Computed values

DFT-HSE06 predicts that TiRh in P4/mmm (-2% biaxial strain in the (001) plane) has a N(E) within ~0.2 eV of E_F of 0.713 states/eV per atom and a mean Fermi velocity ⟨v_F⟩ of 5.876 10⁵ m/s.
vdW-DF3-opt2 gives orthorhombic yttrium orthoferrite in Pnma, #62 an enthalpy of formation of -2.65 eV/atom.
DFT-r2SCAN gives hexagonal AlSc2 in P63/mmc, #194 (remark: metallic, and in good metals electrons carry most of the heat) a B/G ratio of 1.45, a v_l of 6.82 km s⁻¹, a transverse sound velocity of 4.09 km s⁻¹, a mean sound speed of 4.52 km s⁻¹, a Θ_D of 486 K and a minimal lattice thermal conductivity (k_min) of 1.1 W/(m·K).
DFT-r2SCAN gives trigonal Au2Cu9Pt in P-3m1, #164 a softest optical mode frequency at q = 0 (negative if unstable) of 70.74 cm-1.